First-principles data

crystal  symmetry  theory  result
Au3AsTe4  I-42m, No. 121  HSE06  cell volume 488.0 Å³; number of formula units Z 2; volume per atom 30.50 Å³
RbRhS2  R-3m, No. 166  GGA-PBE  unit-cell volume (hexagonal axes, 12 atoms) 257.0 Å³
Na3BeAlSi2O8  P21212, No. 18  r²SCAN  conventional cell volume 357.6 Å³; number of formula units Z 2
GeSiCSn  P3m1  GGA-PBEsol  volume of the conventional unit cell 73.38 Å³; number of formula units Z 1; volume per atom 18.34 Å³
In2GaAlO6  Cm, No. 8  SevenNet-0+D3(BJ) (machine-learned potential)  unit cell volume 237.3 Å³; number of atoms in the cell 20; volume per atom 11.86 Å³
Ni2In  Fd-3m, No. 227  MACE-MPA-0 (machine-learned potential)  unit-cell volume 338.4 Å³; number of formula units Z 8
Nb2Tl  I4/mmm, No. 139  HSE06  unit-cell volume 117.0 Å³; number of formula units Z 2
thallium oxychloride (TlOCl)  Pmmn, No. 59  rev-vdW-DF2  volume of the unit cell 128.4 Å³; number of atoms in the cell 6